Simulation summary

r2SCAN run on Ni-Rh-Ga compound NiRh₃Ga₂ (space group P-3m1, no. 164) finished: volume = 13.2 Å³/atom